crystal; space group; method; molar heat capacity at constant volume at 298 K (harmonic, r²SCAN) [J/(mol K)]
B6 Rb1; #221; r2SCAN, harmonic, at constant volume; 102.9